First-principles data

r2SCAN gives Au3Cu2Pt2 in P-1, no. 2 an elastic constant (C45) of 10.8 GPa, an elastic constant (C46) of 6.5 GPa and an elastic constant (C56) of 4.1 GPa.